Simulation summary

[HSE06] monoclinic BiTeSe (C2/m, monoclinic): calculated minimum direct energy gap = 0.77 eV
[GFN1-xTB (tight binding)] orthorhombic Si₆Sn₂CGe₃ (Fmm2, orthorhombic): GH = 29.33 GPa, Young's modulus E in the Hill approximation = 78.37 GPa, highest phonon frequency at q = 0 for the cell used in the calculation = 566.9 cm⁻¹, Si₂CGe–Si₂SnGe mixing energy (Fmm2 endmembers as reference) = 8.576 meV per atom, ν_VRH = 0.336, vL (polycrystal) = 5.491 km s⁻¹